Simulation summary

orthorhombic BeO2Zn (Pna2_1, No. 33) was studied in the study of doping limits (r2SCAN, against HSE06's band edges), where its p-type doping limit above the valence-band top equals 0.59 eV and its n-type doping limit below the conduction-band bottom equals 0.10 eV.
Within the study of doping limits (r2SCAN+rVV10, against HSE06's band edges), monoclinic MgSb2Se4 (C2/m, No. 12) is found to have a p-type doping limit above the valence-band top of 0.25 eV, a n-type doping limit below the conduction-band bottom of 0.59 eV and a lower doping limit of 0.25 eV.
Within the study of doping limits (r2SCAN+rVV10, against HSE06's band edges), orthorhombic ZnSnN2 (Pna21) is found to have a p-type doping limit above the valence-band top of 0.90 eV and a n-type doping limit below the conduction-band bottom of -0.97 eV.
Within the study of doping limits (r2SCAN+rVV10, against HSE06's band edges), tetragonal Ag2CdSnTe4 (I-4, No. 82) is found to have a p-type doping limit above the valence-band top of 0.10 eV and a n-type doping limit below the conduction-band bottom of 0.216 eV.
Within the study of doping limits (r2SCAN, against HSE06's band edges), Li2ZnSnSe2S2 (Pc) is found to have a p-type doping limit above the valence-band top of 0.81 eV, a n-type doping limit below the conduction-band bottom of 0.94 eV and a lower doping limit of 0.81 eV.
Within the study of doping limits (r2SCAN, against HSE06's band edges), rhombohedral Ba3O4Sr (R-3m, No. 166) is found to have a p-type doping limit above the valence-band top of 0.40 eV and a n-type doping limit below the conduction-band bottom of -0.57 eV.
Within the study of doping limits (r2SCAN+rVV10, against HSE06's band edges), trigonal AsGaInSb (P3m1, No. 156) is found to have a p-type doping limit above the valence-band top of -0.87 eV and a n-type doping limit below the conduction-band bottom of -0.69 eV.
Within the study of doping limits (r2SCAN, against HSE06's band edges), half-Heusler GeIrNb is found to have a p-type doping limit above the valence-band top of -0.15 eV and a n-type doping limit below the conduction-band bottom of -0.61 eV.